With r2SCAN+D4, we obtain for CuCd(OH)4 (P21, no. 4) a magnetic moment per formula unit of 0.00 μB.

Calculations on Cu2CdGe5S12 (I-4, no. 82) with DFT (r2SCAN) yield a magnetic moment per formula unit of 0.00 μB.

With DFT (r2SCAN), we obtain for CaBi2ZrS6 (P21/m, no. 11) a magnetic moment per formula unit of 0.00 μB.

Calculations on Ba3Ru2O7 (I4/mmm, no. 139) with DFT (r2SCAN) (remark: the magnetic order is undecided) yield a magnetic moment per formula unit of 4.14 μB.

Calculations on Zn2CrS4 (P1) with rev-vdW-DF2 (remark: not the ground state) yield a magnetic moment per formula unit of 1.00 μB.

With r2SCAN+rVV10, we obtain for IrCo (P-6m2, no. 187) a magnetic moment per formula unit of 2.55 μB.

With DFT (r2SCAN), we obtain for Rb6NiO4 (P63mc, no. 186) (remark: another spin order may be lower) a magnetic moment per formula unit of 2.00 μB.

With DFT (r2SCAN), we obtain for Ca2La (Cmcm, no. 63) a magnetic moment per formula unit of 0.9 μB.

With r2SCAN+rVV10, we obtain for Na2Pb3PuSe6 (C2/m) a magnetic moment per formula unit of 0.00 μB.

With DFT (r2SCAN), we obtain for Sr3LaTa3Nb6Te3O36 (P-3m1, no. 164) a magnetic moment per formula unit of 0.00 μB.

With DFT (r2SCAN), we obtain for CsCl-type ScCd a magnetic moment per formula unit of 0.00 μB.

Calculations on TmTl9 (P4/mmm) with DFT (r2SCAN) (remark: 4f moments left out; the magnetic order is undecided) yield a magnetic moment per formula unit of 0.28 μB.